InSe, ultrathin sheet, parallel-stacked bilayer with Se in the hollow position | PBE+D4 | binding energy of the two layers: 0.305 J/m²
GaSe, sheet, two layers, turned 180°, Se over a hollow | PBE+D3(BJ) | binding energy of the two layers: 0.294 J/m²
WS2, ultrathin sheet, parallel-stacked bilayer with S in the hollow position | r²SCAN+rVV10 | binding energy of the two layers: 0.342 J/m²
MoS2, ultrathin sheet, parallel-stacked bilayer with S in the hollow position | DFT-LDA | binding energy of the two layers: 0.285 J/m²